DFT-r2SCAN gives Ba2Al2O5 (Imma) (remark: has imaginary modes) an electronic permittivity of 3.71, a refractive index of 1.93, a birefringence of 0.004, a reflectance below the gap of 0.100, an electronic polarisability of 13.9 Å³ per formula unit and a highest polar longitudinal frequency of 939 cm-1.
r2SCAN and r2SCAN+rVV10 predicts that tetragonal Sn$_{2}$CdBeAs$_{4}$ (I$\bar{4}$2m, #121) has an electronic permittivity of 13.7, an ionic permittivity of 2.23, a refractive index of 3.70, a birefringence of 0.027, a reflectance below the gap of 0.330 and an electronic polarisability of 38.2 Å³ per formula unit.